At the r2SCAN level, Co1 La4 Sn1 in C2/m shows a theoretical density of 6.76 g/cm3.
According to r2SCAN, the (001) facet of Co4 Ge4 Sn2 Y1 in I-42m (12.5 Å thick) has a vacuum work function of 4.87 eV.